First-principles data

crystal & space group & method & result \\
\hline
CaGaNi$_2$ & R$\bar{3}$m & r²SCAN & bare intraband plasma frequency ħω_p 5.39 eV; smallest principal value of unscreened ħω_p 2.71 eV; lowest plasmon frequency 7.00 eV; localised surface plasmon Q factor (−ε$_1$/ε$_2$) for 633 nm light 0.15; solar absorptance of an opaque sample 41 %; T$_{vis}$ of a 10 nm film 36 % \\
Ge$_2$MgPd$_2$Th & P$\bar{3}$m1 & r²SCAN & bare intraband plasma frequency ħω_p 4.76 eV; lowest plasmon frequency 15.26 eV; solar absorptance of an opaque sample 46 %; T$_{vis}$ of a 10 nm film 32 %; energy width ΔE of the hyperbolic window 0.00 eV; ⟨ε$_2$^inter⟩ (800–2500 nm) 22 \\